Computed values

DFT-r2SCAN predicts that tetralithium pyrophosphate [P-1, No. 2] has an electronic part of the relative permittivity (ε<sub>el</sub>) of 2.33, a lattice contribution to the static dielectric constant of 2.90, an optical refractive index of 1.53, a n<sub>max</sub> − n<sub>min</sub> of 0.021, a reflectivity below the band gap of 0.044 and an electronic polarisability of 10.4 Å³ per formula unit.
r²SCAN and HSE06 predicts that EuMgH<sub>4</sub> [Cmc2<sub>1</sub>, No. 36] has an electronic part of the relative permittivity (ε<sub>el</sub>) of 4.68, a lattice contribution to the static dielectric constant of 7.34, an optical refractive index of 2.16, a n<sub>max</sub> − n<sub>min</sub> of 0.055, a reflectivity below the band gap of 0.135 and an electronic polarisability of 9.23 Å³ per formula unit.
r²SCAN and HSE06 predicts that BaGeIrO6 [P312] has an electronic part of the relative permittivity (ε<sub>el</sub>) of 4.72, a lattice contribution to the static dielectric constant of 9.20, an optical refractive index of 2.17, a n<sub>max</sub> − n<sub>min</sub> of 0.424, a reflectivity below the band gap of 0.137 and an electronic polarisability of 17.4 Å³ per formula unit.
DFT-r2SCAN predicts that Ag3(NO3)2(N3) [Cmc21] has an electronic part of the relative permittivity (ε<sub>el</sub>) of 3.70, a lattice contribution to the static dielectric constant of 4.42, an optical refractive index of 1.92, a n<sub>max</sub> − n<sub>min</sub> of 0.511, a reflectivity below the band gap of 0.100 and an electronic polarisability of 20.3 Å³ per formula unit.
DFT-HSE06 gives YCrGeO<sub>5</sub> [Pbam, No. 55] an electronic part of the relative permittivity (ε<sub>el</sub>) of 4.04, an optical refractive index of 2.01, a n<sub>max</sub> − n<sub>min</sub> of 0.083, a reflectivity below the band gap of 0.113 and an electronic polarisability of 10.6 Å³ per formula unit.
DFT-r2SCAN gives KScO<sub>2</sub> [R-3m, No. 166] an electronic part of the relative permittivity (ε<sub>el</sub>) of 3.60, a lattice contribution to the static dielectric constant of 11.9, an optical refractive index of 1.90, a n<sub>max</sub> − n<sub>min</sub> of 0.168, a reflectivity below the band gap of 0.096 and an electronic polarisability of 6.05 Å³ per formula unit.
DFT-r2SCAN gives Mg<sub>2</sub>Ge<sub>3</sub>O<sub>8</sub> [C2/m, No. 12] an electronic part of the relative permittivity (ε<sub>el</sub>) of 3.28, a frequency of the lowest Γ-point optical mode of 176 cm⁻¹ and a highest Γ-point phonon frequency including LO–TO splitting of 782 cm⁻¹.
DFT-HSE06 gives BaBiBS<sub>4</sub> [C2/m, No. 12] an electronic part of the relative permittivity (ε<sub>el</sub>) of 5.57, an optical refractive index of 2.36, a n<sub>max</sub> − n<sub>min</sub> of 0.555, a reflectivity below the band gap of 0.164 and an electronic polarisability of 25.8 Å³ per formula unit.
DFT-HSE06 gives C<sub>10</sub>H<sub>12</sub>O<sub>14</sub>Y<sub>2</sub> [P-1, No. 2] an electronic part of the relative permittivity (ε<sub>el</sub>) of 2.59, an optical refractive index of 1.61, a n<sub>max</sub> − n<sub>min</sub> of 0.083, a reflectivity below the band gap of 0.054 and an electronic polarisability of 29.9 Å³ per formula unit.
DFT-HSE06 predicts that In<sub>7</sub>GaO<sub>12</sub> [C2/c, No. 15] has an electronic part of the relative permittivity (ε<sub>el</sub>) of 4.03, an optical refractive index of 2.01, a n<sub>max</sub> − n<sub>min</sub> of 0.002, a reflectivity below the band gap of 0.112 and an electronic polarisability of 30.4 Å³ per formula unit.
DFT-HSE06 predicts that Cd3SeS2 [Fdd2] has an electronic part of the relative permittivity (ε<sub>el</sub>) of 5.47, an optical refractive index of 2.34, a n<sub>max</sub> − n<sub>min</sub> of 0.002, a reflectivity below the band gap of 0.161 and an electronic polarisability of 22.4 Å³ per formula unit.
When Al2O3 (corundum, R-3c) is measured, the size of the birefringence is 0.008 (ruby and sapphire varieties). When Al2O3 (phase not stated) is measured, the electronic permittivity is 3.1 and the refractive index is 1.765 (calcined alumina, at least 99.1% pure). DFT-HSE06 predicts that aluminium oxide [C2/m, No. 12] has an electronic part of the relative permittivity (ε<sub>el</sub>) of 2.95, an optical refractive index of 1.72, a n<sub>max</sub> − n<sub>min</sub> of 0.010, a reflectivity below the band gap of 0.070 and an electronic polarisability of 4.32 Å³ per formula unit.